SiC2N4 [Pn-3m], +3.6% biaxial strain in the (111) plane, other dimensions held by DD-PBE0 -> onset of strong absorption (10 per μm) 7.562 eV, reflectance at 589 nm 4.123 %, refractive index at 589 nm 1.510, extinction coefficient at 589 nm 0.000, refractive index at 193 nm 1.804, extinction coefficient at 193 nm 0.000
antifluorite magnesium methanide by r²SCAN + spin-orbit coupling (remark: The undoped crystal's own electrons and holes change the coefficient by 10 μV/K or more up to 10¹⁸ per cm³ at 900 K, and the second set's often at heavier doping and lower temperature too. Those values hang on the gap, and on giving electrons and holes the same relaxation time. r2SCAN usually makes a gap too narrow. HSE06 gives these bands a gap of 1.39 eV) -> undoped conductivity over relaxation time (600 K) 0.00047 ×10¹⁸ per Ω m s, undoped conductivity over relaxation time (900 K) 0.029 ×10¹⁸ per Ω m s
Y4Ni3Sn [Pmm2] by DFT-r2SCAN -> electrons per atom (filled shells, Sn 5p) 3.2, band centre from the Fermi level (filled shells, Sn 5p) -2.39 eV
Sc2AlN3 [Pmmm] by PET-OMat-S (machine-learned potential) -> volume 10.6 Å³/atom
Bi$_2$NiS$_5$ (bismuth nickel sulfide) [R$\bar{3}$m] by r²SCAN+rVV10 -> volume 24.1 Å³/atom
FeSi-type RuSi [P213], Ru and Si on each other's sites, charge: 0 by DFT-r2SCAN -> energy to exchange two nearby atoms 2.69 eV
ordered GaP$_{0.4}$Sb$_{0.6}$ [I$\bar{4}$m2] by DFT-PBEsol -> lowest optical phonon at the zone centre (negative if imaginary) 44.64 cm⁻¹
Cu$_3$OsCl$_8$ (copper osmium chloride) [C222] by DFT-r2SCAN -> magnetisation 0.14 T, spin polarisation at Fermi level -97 %
ZnSeO$_4$ (zinc selenate) [I$\bar{4}$] by DFT-r2SCAN -> field gradient Vzz (Zn) 2.26 ×10²¹ V/m², field gradient's asymmetry (Zn) 0.00, quadrupole coupling size (Zn) 6.66 MHz, highest NQR line (Zn) 2.00 MHz, field gradient Vzz (Se) -0.85 ×10²¹ V/m², field gradient's asymmetry (Se) 0.00
C5H3CuIN3S [P21/c] by r²SCAN+rVV10 -> mean electron effective mass 7.00 m_e
MoZn3 [Pm-3m] by DFT-r2SCAN -> volume 14.0 Å³/atom
cubic BaS(100) covered by orthorhombic Sc$_2$S$_3$(111) by r²SCAN+rVV10 with HSE06 band edges -> valence offset (film less substrate) -0.289 eV, conduction offset (film less substrate) -1.42 eV
SrRh$_6$Ge$_4$ (strontium rhodium germanide) [P$\bar{6}$m2] by DFT-r2SCAN -> reflectance (450 nm) 50 %, reflectance (550 nm) 53 %, reflectance (633 nm) 56 %, reflectance (650 nm) 55 %
damiaoite (In$_2$Pt), vanadium atom occupying a Pt lattice site, substitution level 1/8 by DFT (LDA) (remark: doubtful: it includes the strain energy of another functional's geometry) -> substitution energy 3.36 eV
double perovskite Ba$_2$DyO$_6$Re by DFT-r2SCAN -> net moment without 4f moments 0.00 μB per formula unit
AsS$_4$Ti [P2/m], sheet, 1 monolayer by r²SCAN+D3(BJ) -> density of states within about 0.2 eV of the Fermi level 0.338 states/eV per atom